{"formula": "cubic CrGe4", "sg": "Im-3m, No. 229", "xc": "MACE-MPA-0 (machine-learned potential)", "cell volume (Z = 2) [Å³]": 166.9}
{"formula": "α-lithium gallium oxide", "xc": "DFT (PBEsol)", "cell volume (hexagonal axes) [Å³]": 106.3, "number of formula units Z": 3}
{"formula": "tetragonal BST 50/50", "sg": "I4mm, No. 107", "xc": "DFT (PBE)", "cell volume (20 atoms) [Å³]": 256.4, "volume per atom [Å³]": 12.82}
{"formula": "Ce(CN2)Cl", "sg": "P21/m", "xc": "r2SCAN meta-GGA", "cell volume (Z = 2) [Å³]": 156.9, "volume per atom [Å³]": 15.69}
{"formula": "Zr4CrC2N3", "sg": "I4mm", "xc": "DFT (PBEsol)", "remark": "not the ground state", "cell volume [Å³]": 230.4, "number of formula units Z": 2}
{"formula": "monoclinic GeCSi10", "sg": "Cm, No. 8", "xc": "GFN1-xTB (tight binding)", "cell volume [Å³]": 484.4, "number of atoms in the cell": 24, "volume per atom [Å³]": 20.18}
{"formula": "trigonal SiSn", "sg": "P3m1, No. 156", "xc": "PET-OMAD-S (machine-learned potential)", "cell volume [Å³]": 215.0, "number of formula units Z": 4}
{"formula": "orthorhombic potassium difluorodioxoiodate", "sg": "Pca21, No. 29", "xc": "r2SCAN meta-GGA", "cell volume [Å³]": 419.3, "number of atoms in the cell": 24, "volume per atom [Å³]": 17.47}
{"formula": "tetragonal Nb2VSi2", "sg": "P4/mbm, No. 127", "xc": "BLYP", "cell volume (Z = 2) [Å³]": 157.9}
{"formula": "orthorhombic TiVO4", "sg": "Cmmm, No. 65", "xc": "r2SCAN meta-GGA", "cell volume (12 atoms) [Å³]": 121.2}
{"formula": "tetragonal potassium tetrathioarsenate", "sg": "I-42m, No. 121", "xc": "PET-OMAD-S (machine-learned potential)", "cell volume (Z = 2) [Å³]": 553.0}
{"formula": "Sc2CrC3", "sg": "Pbam", "xc": "r2SCAN meta-GGA", "cell volume [Å³]": 267.1, "number of atoms in the cell": 24}
{"formula": "rhombohedral In2Cu3", "sg": "R-3m, No. 166", "xc": "HSE12s", "cell volume (hexagonal axes, Z = 3) [Å³]": 265.0}
{"formula": "orthorhombic YSc2Ti3Pt3", "sg": "Amm2, No. 38", "xc": "rVV10+SOC", "cell volume (Z = 2) [Å³]": 353.5}
{"formula": "hexagonal Cs2MnGe3O9", "sg": "P63/m, No. 176", "xc": "PBE+U", "cell volume [Å³]": 470.7, "number of formula units Z": 2, "volume per atom [Å³]": 15.69}
{"formula": "BaPbZr2O6", "sg": "Amm2", "xc": "WC", "cell volume (Z = 2) [Å³]": 292.1, "volume per atom [Å³]": 14.60}